First-principles data

r2SCAN+rVV10 predicts that monoclinic Cs$_3$Ac$_2$NpTe$_6$ (space group C2/m) has a N$_V$ (300 K) of 2.6e+19 per cm³, a valence-band separation E$_{v1}$ − E$_{v2}$ within the VBM spin channel of 0.16 eV and an E$_{VBM}$ − E$_{VBM}$(opposite spin) of 0.70 eV.